r2SCAN+rVV10 predicts that S2 Se1 Te1 W2 (P3m1, #156) has a cell volume of 245.2 Å³, a number of formula units Z of 2 and a volume per atom of 20.43 Å³.
PBEsol gives Fe3 Si2 W1 (P4/mmm, #123) a cell volume of 66.11 Å³ and a number of atoms in the cell of 6.
PBE gives HfSi2CGe2 (P3m1) (remark: doubtful: the cells may differ in a second way, such as a distortion that only some of them made, so their differences needn't come from the stated change) a cell volume of 100.6 Å³ and a number of formula units Z of 1.
r2SCAN gives O14 S2 Sm2 Te2 Zn1 (P1̄, #2) a cell volume of 296.1 Å³ and a number of formula units Z of 1.
r2SCAN gives ErCd (Pm-3m) a cell volume of 51.22 Å³ and a number of atoms in the cell of 2.
r2SCAN gives Hf4GeSi7 (P-1) a cell volume of 393.6 Å³ and a number of formula units Z of 2.
r2SCAN+rVV10 gives GdSb17As6S36 (P1) a cell volume (Z = 1) of 1460 Å³ and a volume per atom of 24.33 Å³.
PBEsol gives Li2 Os1 S6 Ta1 (R3, #146) a cell volume (hexagonal axes, Z = 3) of 515.2 Å³.
r2SCAN gives Se1 Sr2 Te1 (P4/nmm, #129) a cell volume of 319.6 Å³, a number of formula units Z of 2 and a volume per atom of 39.95 Å³.
EAM (force field) predicts that D019 WCo3 (P63/mmc) has a cell volume of 97.14 Å³, a number of atoms in the cell of 8 and a volume per atom of 12.14 Å³.
r2SCAN predicts that Cu2 F1 O2 Rb1 (I4₁md, #109) has a cell volume of 357.6 Å³, a number of atoms in the cell of 24 and a volume per atom of 14.90 Å³.
LDA gives Cd5 S6 Se1 Zn2 (R3m, #160) a cell volume (hexagonal axes, Z = 3) of 949.4 Å³.
Stillinger-Weber (force field) gives Cd1 Te1 (P3m1, #156) a cell volume (Z = 10) of 679.6 Å³ and a volume per atom of 33.98 Å³.
r2SCAN+rVV10 gives Bi1 Mn1 Sn2 Te5 (P2₁, #4) a cell volume of 570.8 Å³ and a number of formula units Z of 2.
PBEsol gives PtNi5Al6 (Cmmm) a cell volume of 292.7 Å³, a number of atoms in the cell of 24 and a volume per atom of 12.19 Å³.
r2SCAN predicts that Li2CuSn (Fm-3m) has a cell volume (Z = 4) of 244.0 Å³ and a volume per atom of 15.25 Å³.
r2SCAN gives K1 Te2 (C2/c, #15) a cell volume (24 atoms) of 935.8 Å³ and a volume per atom of 38.99 Å³.
r2SCAN predicts that Hf1 N2 Ti3 (P4mm, #99) has a cell volume of 78.14 Å³, a number of formula units Z of 1 and a volume per atom of 13.02 Å³.
PBEsol predicts that Ba4GaGe7 (P-6m2) has a cell volume of 323.9 Å³ and a number of atoms in the cell of 12.
r2SCAN predicts that La4IrCu2Si3HI (R3m) has a cell volume (hexagonal axes) of 804.2 Å³ and a number of atoms in the cell of 36.
MACE-MPA-0 (machine-learned potential) gives Rb4AlIn3Bi4H4 (P3m1) a cell volume (16 atoms) of 500.4 Å³.
r2SCAN predicts that OsSi2P4 (P1) has a cell volume of 114.5 Å³, a number of formula units Z of 1 and a volume per atom of 16.35 Å³.
r2SCAN predicts that Ga5AlN6 (Pmm2) has a cell volume (Z = 1) of 135.1 Å³.
HSE06 gives Ge1 Si1 (P6₃mc, #186) a cell volume of 256.4 Å³ and a number of atoms in the cell of 12.